DFT results

r²SCAN with spin–orbit coupling predicts that monoclinic RbAgLaCl₅ in C2/c has a spin splitting of the valence band of 0.00 meV, a VB spin-splitting coefficient α of 0.00 eV Å, a spin-splitting energy ΔE (CB) of 0.00 meV and a linear spin-splitting coefficient of the conduction band of 0.00 eV Å.
r²SCAN with spin–orbit coupling predicts that NaCa4(BO3)3 in Ama2 has a spin splitting of the valence band of 0.00 meV and a spin-splitting energy ΔE (CB) of 0.00 meV.
r²SCAN with spin–orbit coupling predicts that triclinic C₁₀H₁₀N₂O in P1̄ has a spin splitting of the valence band of 0.00 meV, a VB spin-splitting coefficient α of 0.00 eV Å, a spin-splitting energy ΔE (CB) of 0.00 meV and a linear spin-splitting coefficient of the conduction band of 0.00 eV Å.
r²SCAN with spin–orbit coupling predicts that monoclinic YScO₂(O₂) in Cm has a spin splitting of the valence band of 2 meV and a spin-splitting energy ΔE (CB) of 2 meV.
r²SCAN with spin–orbit coupling predicts that monoclinic Cs₃BSe₃O₁₂ in P2₁/c has a spin splitting of the valence band of 0.00 meV, a VB spin-splitting coefficient α of 0.00 eV Å, a spin-splitting energy ΔE (CB) of 0.00 meV and a linear spin-splitting coefficient of the conduction band of 0.00 eV Å.
r²SCAN with spin–orbit coupling predicts that orthorhombic strontium lanthanum gallate in Cmcm has a spin splitting of the valence band of 0.00 meV, a VB spin-splitting coefficient α of 0.00 eV Å, a spin-splitting energy ΔE (CB) of 0.00 meV and a linear spin-splitting coefficient of the conduction band of 0.00 eV Å.
r²SCAN with spin–orbit coupling gives triclinic Na₈P₈O₂₄·6H₂O in P1̄ a spin splitting of the valence band of 0.00 meV, a VB spin-splitting coefficient α of 0.00 eV Å, a spin-splitting energy ΔE (CB) of 0.00 meV and a linear spin-splitting coefficient of the conduction band of 0.00 eV Å.
r²SCAN with spin–orbit coupling predicts that tetragonal Fr₂US₄ in I4/mmm has a spin splitting of the valence band of 0.00 meV, a VB spin-splitting coefficient α of 0.00 eV Å, a spin-splitting energy ΔE (CB) of 0.00 meV and a linear spin-splitting coefficient of the conduction band of 0.00 eV Å.
r²SCAN with spin–orbit coupling gives monoclinic Tl₃La₂ScS₆ in C2/m a spin splitting of the valence band of 0.00 meV, a VB spin-splitting coefficient α of 0.00 eV Å, a spin-splitting energy ΔE (CB) of 0.00 meV and a linear spin-splitting coefficient of the conduction band of 0.00 eV Å.
r²SCAN with spin–orbit coupling gives BiCdVO5 in Pna21 a spin splitting of the valence band of 3 meV, a spin-splitting energy ΔE (CB) of 32 meV and a linear spin-splitting coefficient of the conduction band of 0.35 eV Å.
r²SCAN with spin–orbit coupling gives orthorhombic RbKAg₂Br₄ in I222 a spin splitting of the valence band of 0.00 meV, a VB spin-splitting coefficient α of 0.05 eV Å and a spin-splitting energy ΔE (CB) of 0.00 meV.
r²SCAN with spin–orbit coupling predicts that orthorhombic lithium uranate in Pnma has a spin splitting of the valence band of 0.00 meV, a VB spin-splitting coefficient α of 0.00 eV Å, a spin-splitting energy ΔE (CB) of 0.00 meV and a linear spin-splitting coefficient of the conduction band of 0.00 eV Å.